DFT results

Calculations on TaVO4 (1 1 0) (space group I4_1md) (terminated by 2 O over TaV) with r²SCAN+U yield a calculated gap at face of 1.02 eV.

Calculations on InWO4 (0 0 1) (space group P2_1/c) (terminated by O over O and InW) with r²SCAN+U yield a calculated gap at face of 0.94 eV.

With r²SCAN+rVV10, we obtain for the (100) surface of BiCuS2 (space group Pnma) (ending in S over S and Bi2Cu2) a calculated gap at face of 0.26 eV.

With r²SCAN+rVV10, we obtain for BaGaAlTe4 (2 1 0) (space group P4/nbm) (terminated by BaTe (out of BaGaAlTe2) over Te, GaAlTe (out of BaGaAlTe2) and Te) a calculated gap at face of 1.30 eV.

With DFT-r2SCAN, we obtain for delta-yttrium sulfide (1 0 -2) (space group P2_1/m) (terminated by S over S and 2 S) a calculated gap at face of 1.87 eV.

Calculations on ordered GeTe0.75Se0.25 (0 1 0) (space group P2/c) (terminated by Te over Se) with r²SCAN+rVV10 yield a calculated gap at face of 0.32 eV.

Calculations on DyAgSe2 (0 0 1) (space group P2_12_12_1) (terminated by Se over DyAg, Se and Se) with DFT-r2SCAN (remark: 4f levels left out) yield a calculated gap at face of 1.57 eV.

With DFT-r2SCAN, we obtain for Tl3B3S10 (1 1 2) (space group P-1) (terminated by 2 S over 2 S and S) a calculated gap at face of 2.15 eV.

With DFT-r2SCAN, we obtain for the (11-1) surface of Ba3Y2Cu2PtO10 (space group C2/m) (ending in O over BaCu) a calculated gap at face of 0.67 eV.

Calculations on the (001) surface of SrCo2(PO4)2 (space group P-1) (ending in Co over O) with r²SCAN+U yield a calculated gap at face of 2.93 eV.

Calculations on SrMgGe (1 0 1) (space group Pnma) (terminated by SrGe over Sr) with DFT-r2SCAN yield a calculated gap at face of 0.00 eV.

Calculations on Sr2ZnN2 (1 0 1) (space group I4/mmm) (terminated by Sr over N) with DFT-r2SCAN yield a calculated gap at face of 0.57 eV.